Simulation summary

According to r2SCAN+rVV10, Pb2SeBr2 (Pnma) has a static relative permittivity of 39.5.